First-principles data

Ba3Ni(CN)3 (space group P63/m) by r²SCAN → nearest neighbours (C–N) 1.22 Å, nearest neighbours (Ni–C) 1.78 Å, nearest neighbours (Ba–N) 2.74 Å
Sn2Sr (space group P-3m1) by r²SCAN → nearest neighbours (Sn–Sn) 2.92 Å, nearest neighbours (Sr–Sn) 3.39 Å
Au4Mg2Sr2Ba3 (space group P-3m1) by r2SCAN+rVV10 → nearest neighbours (Mg–Au) 2.72 Å, nearest neighbours (Sr–Au) 3.12 Å, nearest neighbours (Ba–Au) 3.31 Å
Nb2Mn3Co (space group P63/mmc) by r²SCAN → nearest neighbours (Mn–Mn) 2.44 Å, nearest neighbours (Mn–Co) 2.45 Å, nearest neighbours (Nb–Mn) 2.86 Å
Ni4InSb12 (space group Im-3) by r²SCAN → nearest neighbours (Ni–Sb) 2.59 Å, nearest neighbours (In–Sb) 3.45 Å
PaEuP2 (space group R-3m) by r²SCAN → nearest neighbours (Pa–P) 2.81 Å, nearest neighbours (Eu–P) 2.97 Å
Ru2CeCP (space group Cmcm) by r²SCAN → nearest neighbours (Ru–C) 1.87 Å, nearest neighbours (Ru–P) 2.44 Å, nearest neighbours (Ce–C) 2.68 Å
MoRh2B4 (space group Immm) by r²SCAN → nearest neighbours (B–B) 1.80 Å, nearest neighbours (Rh–B) 2.17 Å, nearest neighbours (Mo–B) 2.42 Å